r2SCAN+rVV10 predicts that BiInSr₂O₂Te₃ (Cm) (remark: doubtful: it includes the strain energy of another functional's geometry) has a ΔE_f of -1.58 eV per atom. r²SCAN predicts that Rh₄Mg₉Sc₁₁ (Cmmm) has a Sc–Rh nearest-neighbor distance of 2.65 Å, a Mg–Rh nearest-neighbor distance of 2.87 Å and a Sc–Mg nearest-neighbor distance of 3.01 Å. r²SCAN gives SnRuFeTi (F4̄3m) (at 600 K) a median free path of the heat carriers of 20 nm, a median group velocity of heat-carrying phonons of 2.9 km s⁻¹ and a median lifetime of heat-carrying phonons of 6.3 ps. r²SCAN predicts that calcium scandate (Fd3̄m) has a vibrational free energy at 50 K of 65 meV/atom, a vibrational free energy at 100 K of 65 meV/atom, a vibrational free energy at 200 K of 58 meV/atom, a vibrational free energy at 298 K of 43 meV/atom, a vibrational free energy at 600 K of -37 meV/atom and a vibrational free energy at 1000 K of -199 meV/atom. r2SCAN with HSE06 band edges predicts that hydrogen in an interstitial position in BVO (Pbcn) has an emission FWHM at room temperature for hole capture in charge state 0 of 0.64 eV. r²SCAN predicts that the Ca 2p core level of Ca₄AsNTe (Cmcm) (reference: calcium, in space group 225) has a core-electron binding energy (CEBE) measured from the VB top of 345.48 eV, a BE shift of -0.72 eV, an initial-state contribution to the core-level shift of -1.96 eV and a screening contribution to ΔE_B of 1.23 eV. GGA-PBE gives thorium sesquisulfide (Pnma) a ΔE_f of -1.96 eV per atom. When it is measured, the formation enthalpy is -262 kcal/mol (298 K). r2SCAN with HSE06 band edges gives aluminum replacing silicon in BaGeSi₃O₉ (P6̄c2) (remark: further charges may be stable) a ZPL position for electron capture by a center of charge 0 of 4.08 eV, a reorganization energy for electron capture by the q = 0 defect of 1.35 eV, a mean energy of the phonons coupled to electron capture by a center of charge 0 of 71 meV, a classical electron capture barrier ΔE_b (initial charge 0) of 1.37 eV, a PL peak position for radiative electron capture by the 0 charge state of 2.72 eV and an emission linewidth at room temperature for electron capture by the 0 charge state of 0.78 eV.